{"compound": "triclinic C11H9NO4", "space_group": "P-1, No. 2", "method": "r²SCAN+rVV10", "density-of-states mass of conduction electrons [m₀]": 4.6, "conduction-band effective DOS at 300 K [cm^-3]": 2.5e+20, "spacing of the two lowest CBs [eV]": 0.05, "hole effective mass [m₀]": 2.1, "hole density-of-states effective mass [m₀]": 2.5, "valence-band effective DOS at 300 K [cm^-3]": 9.9e+19}
{"compound": "rhombohedral Ba2SmBiO6", "space_group": "R-3, No. 148", "method": "DFT (r2SCAN)", "density-of-states mass of conduction electrons [m₀]": 0.99, "conduction-band effective DOS at 300 K [cm^-3]": 2.5e+19, "spacing of the two lowest CBs [eV]": 3.74, "hole effective mass [m₀]": 3.3, "hole density-of-states effective mass [m₀]": 12, "valence-band effective DOS at 300 K [cm^-3]": 1.1e+21}
{"compound": "triclinic TbMoO4Br", "space_group": "P-1, No. 2", "method": "DFT (r2SCAN)", "density-of-states mass of conduction electrons [m₀]": 1.6, "conduction-band effective DOS at 300 K [cm^-3]": 5e+19, "spacing of the two lowest CBs [eV]": 0.24, "hole effective mass [m₀]": 1.2, "hole density-of-states effective mass [m₀]": 5.4, "valence-band effective DOS at 300 K [cm^-3]": 3.2e+20}
{"compound": "monoclinic Rb3PuCl7", "space_group": "Cm, No. 8", "method": "r²SCAN+rVV10", "density-of-states mass of conduction electrons [m₀]": 17, "conduction-band effective DOS at 300 K [cm^-3]": 1.7e+21, "E(next same-spin CB) − E(lowest CB) [eV]": 0.08, "separation between the spin-up and spin-down conduction band minima [eV]": 1.06, "hole effective mass [m₀]": 3.8, "hole density-of-states effective mass [m₀]": 6.0}
{"compound": "CuC2O2N2H10Cl2", "space_group": "P-1", "method": "r²SCAN+rVV10", "density-of-states mass of conduction electrons [m₀]": 11, "conduction-band effective DOS at 300 K [cm^-3]": 9.6e+20, "E(next same-spin CB) − E(lowest CB) [eV]": 3.78, "hole effective mass [m₀]": 4.3, "hole density-of-states effective mass [m₀]": 6.9, "valence-band effective DOS at 300 K [cm^-3]": 4.6e+20}
{"compound": "Ca3Th2PuP6", "space_group": "C2/m", "method": "r²SCAN+rVV10", "density-of-states mass of conduction electrons [m₀]": 5.6, "conduction-band effective DOS at 300 K [cm^-3]": 3.3e+20, "E(next same-spin CB) − E(lowest CB) [eV]": 0.04, "hole effective mass [m₀]": 0.97, "hole density-of-states effective mass [m₀]": 0.95, "valence-band effective DOS at 300 K [cm^-3]": 2.3e+19}
{"compound": "cubic Zn3MnS4", "space_group": "P-43m, No. 215", "method": "DFT (r2SCAN)", "density-of-states mass of conduction electrons [m₀]": 0.27, "conduction-band effective DOS at 300 K [cm^-3]": 3.5e+18, "E(next same-spin CB) − E(lowest CB) [eV]": 0.15, "hole effective mass [m₀]": 0.88, "hole density-of-states effective mass [m₀]": 3.3, "valence-band effective DOS at 300 K [cm^-3]": 1.5e+20}
{"compound": "K2Ag2TiS4", "space_group": "C222", "method": "r²SCAN+rVV10", "density-of-states mass of conduction electrons [m₀]": 0.95, "conduction-band effective DOS at 300 K [cm^-3]": 2.3e+19, "spacing of the two lowest CBs [eV]": 0.37, "hole effective mass [m₀]": 0.83, "hole density-of-states effective mass [m₀]": 2.3, "valence-band effective DOS at 300 K [cm^-3]": 9e+19}
{"compound": "orthorhombic calcium metaniobate", "space_group": "Pbam, No. 55", "method": "DFT (r2SCAN)", "density-of-states mass of conduction electrons [m₀]": 1.0, "conduction-band effective DOS at 300 K [cm^-3]": 2.6e+19, "spacing of the two lowest CBs [eV]": 0.16, "hole effective mass [m₀]": 2.6, "hole density-of-states effective mass [m₀]": 4.0, "valence-band effective DOS at 300 K [cm^-3]": 2e+20}
{"compound": "trigonal Ca3Fe3SbSi2O14", "space_group": "P321, No. 150", "method": "r²SCAN+U", "density-of-states mass of conduction electrons [m₀]": 5.2, "conduction-band effective DOS at 300 K [cm^-3]": 3e+20, "E(next same-spin CB) − E(lowest CB) [eV]": 0.14, "separation between the spin-up and spin-down conduction band minima [eV]": 0.18, "hole effective mass [m₀]": 15, "hole density-of-states effective mass [m₀]": 8.2}
{"compound": "monoclinic NaAgGaCl5", "space_group": "C2/c, No. 15", "method": "r²SCAN+rVV10", "density-of-states mass of conduction electrons [m₀]": 0.49, "conduction-band effective DOS at 300 K [cm^-3]": 8.6e+18, "spacing of the two lowest CBs [eV]": 0.76, "hole effective mass [m₀]": 12, "hole density-of-states effective mass [m₀]": 16, "valence-band effective DOS at 300 K [cm^-3]": 1.6e+21}
{"compound": "trigonal ordered Mg0.5Hg0.5Te", "space_group": "P3m1, No. 156", "method": "r²SCAN+rVV10", "density-of-states mass of conduction electrons [m₀]": 0.078, "conduction-band effective DOS at 300 K [cm^-3]": 5.5e+17, "spacing of the two lowest CBs [eV]": 1.96, "hole effective mass [m₀]": 0.74, "hole density-of-states effective mass [m₀]": 1.3, "valence-band effective DOS at 300 K [cm^-3]": 3.8e+19}
{"compound": "trigonal Ra2NH", "space_group": "P-3m1, No. 164", "method": "r²SCAN+rVV10", "density-of-states mass of conduction electrons [m₀]": 0.25, "conduction-band effective DOS at 300 K [cm^-3]": 3.2e+18, "spacing of the two lowest CBs [eV]": 1.97, "hole effective mass [m₀]": 1.5, "hole density-of-states effective mass [m₀]": 2.7, "valence-band effective DOS at 300 K [cm^-3]": 1.1e+20}
{"compound": "monoclinic Sr3CaN2I2", "space_group": "Cm, No. 8", "method": "r²SCAN+rVV10", "density-of-states mass of conduction electrons [m₀]": 1.2, "conduction-band effective DOS at 300 K [cm^-3]": 3.5e+19, "spacing of the two lowest CBs [eV]": 0.28, "hole effective mass [m₀]": 18, "hole density-of-states effective mass [m₀]": 21, "valence-band effective DOS at 300 K [cm^-3]": 2.4e+21}
{"compound": "monoclinic ordered Mg0.5Zn0.5S", "space_group": "Cm, No. 8", "method": "DFT (r2SCAN)", "density-of-states mass of conduction electrons [m₀]": 0.25, "conduction-band effective DOS at 300 K [cm^-3]": 3.1e+18, "spacing of the two lowest CBs [eV]": 0.60, "hole effective mass [m₀]": 1.6, "hole density-of-states effective mass [m₀]": 2.7, "valence-band effective DOS at 300 K [cm^-3]": 1.1e+20}
{"compound": "C12H9NO3", "space_group": "P-1", "method": "r²SCAN+rVV10", "density-of-states mass of conduction electrons [m₀]": 12, "conduction-band effective DOS at 300 K [cm^-3]": 1e+21, "spacing of the two lowest CBs [eV]": 0.11, "hole effective mass [m₀]": 2.3, "hole density-of-states effective mass [m₀]": 4.1, "valence-band effective DOS at 300 K [cm^-3]": 2.1e+20}